DFT-r2SCAN run on Ge2Ni9Sn (space group P4/mmm, No. 123) finished: ΔEf = -0.20 eV/atom
PET-OMat-S (machine-learned potential) run on Al6Ga2Rh (space group P-62m, No. 189) finished: ΔEf = -0.27 eV/atom
r²SCAN+SOC run on BaGaPd (space group P21/c, No. 14) (remark: doubtful: it includes the strain energy of another functional's geometry) finished: ΔEf = -0.70 eV/atom
DFT-r2SCAN run on AgPd5Y3 (space group P63/mcm, No. 193) finished: ΔEf = -0.78 eV/atom
r²SCAN+rVV10 run on AsBF6 (space group P21, No. 4) finished: ΔEf = -2.64 eV/atom
DFT-PBEsol run on GaGeNaO4 (space group I-4, No. 82) finished: ΔEf = -1.85 eV/atom
r²SCAN+rVV10 run on As2BaMg (space group I4/mmm, No. 139) finished: ΔEf = -1.00 eV/atom
DFT-r2SCAN run on AuPt6V (space group P4/mmm, No. 123) finished: ΔEf = -0.29 eV/atom
DFT-r2SCAN run on Cu2GdO4Y (space group R-3m, No. 166) finished: ΔEf = -2.54 eV/atom
RPA@PBEsol run on CoFeGaV (space group F-43m, No. 216) (remark: doubtful: it includes the strain energy of another functional's geometry) finished: ΔEf = -0.26 eV/atom
r²SCANh run on FLa8O31SiTa7 (space group P1, No. 1) finished: ΔEf = -3.53 eV/atom
DFT-r2SCAN run on AlGaSe2 (space group I4/mcm, No. 140) finished: ΔEf = -0.68 eV/atom
DFT-r2SCAN run on CaCu2Ga (space group R-3m, No. 166) finished: ΔEf = -0.29 eV/atom
DFT-r2SCAN run on L21 Ag2InY finished: ΔEf = -0.41 eV/atom
DFT-r2SCAN run on Rh3ZnZr2 (space group P-3m1, No. 164) finished: ΔEf = -0.81 eV/atom
DFT-r2SCAN run on Ag6Ga8Zn (space group R-3, No. 148) finished: ΔEf = 0.06 eV/atom
r²SCAN+rVV10 run on BrCsF2Tl2 (space group P21/m, No. 11) finished: ΔEf = -1.91 eV/atom
DFT-r2SCAN run on K3LiO8Pb3 (space group R-3m, No. 166) finished: ΔEf = -1.35 eV/atom
r²SCAN+rVV10 run on Ge0.5Sn0.5Se (space group Pnma, No. 62), random solid solution finished: ΔEf = -0.34 eV/atom
r²SCAN+rVV10 run on KAmAsS4 (space group P21/m) finished: ΔEf = -1.11 eV/atom
PBEsol+D3(BJ) run on Ag2ZnSnS4 (space group I-4) finished: ΔEf = -0.44 eV/atom
DFT-r2SCAN run on La2Na3S6U (space group C2/m, No. 12) finished: ΔEf = -2.00 eV/atom
DFT-r2SCAN run on AlAs2Ga (space group Pmn21, No. 31) finished: ΔEf = -0.53 eV/atom
r²SCAN+rVV10 run on AsMoNa (space group P21/m, No. 11) finished: ΔEf = -0.37 eV/atom